- high carnegieite (NaAlSiO4): r2SCAN mean Bader effective charge Q_B of Na 0.90 e, mean Bader effective charge Q_B of Al 2.59 e, mean Bader effective charge Q_B of Si 3.34 e, mean Bader effective charge Q_B of O -1.71 e
- Ca2Mg6Sn3 in P-62m: r2SCAN DOS at E_F with SOC 0.28 per eV per atom
- La2Pt6Ga intermetallic in C2/m: r2SCAN volume per atom 19.1 Å³ per atom
- Cr2 O12 P3 in R-3: HSE06 calculated VBM–CBM gap 0.64 eV